rock-salt manganese sulfide was studied in r2SCAN + SOC, where its magnetic anisotropy constant equals -0.77 MJ/m³.
CdO6TiU in P-31c was studied in r2SCAN, where its mean Bader basin volume (Cd) equals 14.9 Å³, its mean Bader basin volume (U) equals 14.4 Å³, its mean Bader basin volume (Ti) equals 6.9 Å³ and its mean Bader basin volume (O) equals 13.6 Å³.
Within optPBE-vdW, Hf2Ir3Ni3 in Pmmm is found to have a theoretical band gap of 0.00 eV.
Within r2SCAN+rVV10, C7H4Cl2N4 in P21/c is found to have a distance to the next valence band of 0.00 eV.
Within r2SCAN, CdPb3Te4 in Pmm2 (with the lattice vectors of CdHg3Te4) is found to have a lowest optical phonon at the zone centre (negative if imaginary) of -39.78 cm⁻¹.
Within r2SCAN, C14 Co2Ta in P63/mmc is found to have a Curie temperature of 665 K, a mean field temperature of 978 K, a Curie Weiss temperature of 960 K and a magnon bandwidth of 489 meV.
Within PBEsol, the (100) surface of CeOsSi3 in I4mm (12.5 Å film) is found to have a surface energy of 1.69 J/m2.
Within r2SCAN+rVV10, Mg2Sb3Sr2 in C2/m (at T = 600 K) is found to have a frequency below which heat is carried (50%) of 44 cm-1 and a frequency below which heat is carried (90%) of 90 cm-1.
Within r2SCAN+rVV10, IST in Immm is found to have a bulk modulus of 53 GPa.
C2H6MnO6S in Fddd was studied in r2SCAN+U+rVV10, where its log moment slope with log volume equals 0.01 and its hydrostatic bulk modulus equals 34.0 GPa.
Within PBEsol, Bi2Ca2CsRb in P4mm is found to have a volume of 42.8 Å³/atom.
BaN8OSi6 in Imm2 was studied in r2SCAN, where its largest Pockels coefficient equals 1.15 pm/V, its largest n3r equals 9.13 pm/V and its largest n3r over the permittivity along the field equals 0.78 pm/V.